Simulation summary

- Sc₃Pd₂Al (P4/mmm, no. 123): DFT-r2SCAN real part of the dielectric function at 633 nm -3.5, imaginary part of the dielectric function at 633 nm 13
- Sr₅CaAg₄Zn₂ (C2/m, no. 12): HSE03 theoretical energy gap 0.00 eV
- Na₃Np₂TaN₆ (C2/m, no. 12): DFT-r2SCAN saturation magnetization 0.28 T
- Mg₆ZrO₈ (Fm3̄m, no. 225), p-type carriers: HSE06 with spin–orbit coupling absolute Seebeck coefficient S(T = 900 K) at doping level N = 1e+18 cm⁻³ 875 uV/K, absolute Seebeck coefficient S(T = 900 K) at doping level N = 1e+19 cm⁻³ 676 uV/K, absolute Seebeck coefficient S(T = 900 K) at doping level N = 1e+20 cm⁻³ 478 uV/K, absolute Seebeck coefficient S(T = 900 K) at doping level N = 1e+21 cm⁻³ 278 uV/K